Simulation summary

r2SCAN+U predicts that perovskite NaVF3 has a net magnetic moment of 0.00 μB/formula unit. r²SCAN gives trigonal Mg2Ti4C3O3 [#164] a net moment per formula unit of 0.00 μB. r²SCAN predicts that tetragonal LaTh2SiN5 [#140] has a magnetic moment per formula unit of 0.00 μB. r2SCAN+rVV10 predicts that monoclinic GeSb2Te5 [#12] has a net moment of 0.00 μB/formula unit. LDA predicts that tetragonal MnLaYO4 [#107] (remark: another spin order may be lower) has a net moment m per formula unit of 3.8 μB. r²SCAN gives orthorhombic TaVAu4Ni2 [#21] (remark: another spin order may be lower) a net moment m per formula unit of 3.07 μB. r²SCAN gives orthorhombic BaCu3O4 [#65] (remark: doubtful) a net moment per formula unit of 0.00 μB. r2SCAN+rVV10 gives monoclinic ZnC2PH6Cl [#14] a total magnetic moment of 0.00 μB per formula unit. AM05 gives Mn2CSb [P63/mmc] (remark: another spin order may be lower) a magnetic moment of 3.66 μB per formula unit. r²SCAN gives BiGaO3 [P63/mmc] a total spin moment of 0.00 μB per formula unit. r2SCAN+rVV10 gives triclinic Tl3HgNp3S8 [#2] a net moment per formula unit of 10.00 μB. HSE predicts that Na3AcCl6 [P21/c] has a net moment per formula unit of 0.00 μB. r2SCAN+rVV10 gives K2Cd3Te4 [Pm] a magnetic moment of 0.00 μB per formula unit. r²SCAN gives orthorhombic CaMgSi4 [#71] a net magnetic moment of 0.00 μB per formula unit. optPBE-vdW predicts that orthorhombic Re6Fe6Al3Ga [#42] (remark: another spin order may be lower) has a magnetic moment of 10.72 μB/formula unit. r²SCAN gives hexagonal FeCoSi [#189] a total spin moment per formula unit of 3.1 μB.